Computed values

Compound & Space group & Method & Reflectance (450 nm) [%] & Reflectance (550 nm) [%] & Reflectance (633 nm) [%] & Reflectance (650 nm) [%] \\
\hline
hexagonal BiNi2Te & No. 187 & r²SCAN & 47 & 54 & 65 & 66 \\
tetragonal AlCa2Ge2 & No. 127 & r²SCAN & 47 & 47 & 49 & 47 \\
Sr2Au3Ga4Si & P-4m2 & r²SCAN & 50 & 59 & 65 & 66 \\
In2Ga7Sn & Cmmm & r²SCAN & 84 & 83 & 84 & 84 \\
HfTiAl6 & P4/mmm & r²SCAN & 50 & 48 & 45 & 47 \\
YIrAl4Ge2 & R-3m & r²SCAN & 50 & 57 & 56 & 55 \\
monoclinic Al4Pd2La3 & No. 12 & r²SCAN & 55 & 55 & 57 & 57 \\
rhombohedral GaNi2Ba & No. 166 & r²SCAN & 51 & 48 & 50 & 50 \\